First-principles data

PbGe3 (P-4m2, #115)
functional: r²SCAN
net moment per formula unit: 0.00 μB

CIPS (CuInP2S6) (Cc)
functional: r²SCAN
net magnetisation per formula unit: 0.00 μB

CaAs2O6 (P-31m, #162)
functional: r2SCAN+rVV10
total spin moment: 0.00 μB/formula unit

RhCo2 (P-3m1, #164)
functional: GGA-PBEsol
magnetic moment: 4.05 μB per formula unit

Sc8As4S3 (R-3m)
functional: r²SCAN
magnetic moment: 0.00 μB/formula unit

Li2Sr3P2 (R-3m, #166)
functional: BEEF-vdW
magnetic moment: 0.00 μB per formula unit

KPbIO6 (P312, #149)
functional: r²SCAN
total magnetic moment: 0.00 μB per formula unit

SrRhAl4 (Pmma)
functional: r2SCAN+rVV10
magnetic moment: 0.00 μB per formula unit

Ag3ReF7 (Cm, #8)
functional: GGA-PBEsol
remark: another spin order may be lower
net magnetic moment: 2.93 μB/formula unit

Na2PuSbS4 (P2/m, #10)
functional: r²SCAN
net moment: 0.00 μB/formula unit

delafossite YCuO2 (R-3m, #166)
functional: r²SCAN
net moment: 0.00 μB/formula unit

CeCrO2N (Pnma, #62)
functional: r²SCAN
magnetic moment: 0.00 μB per formula unit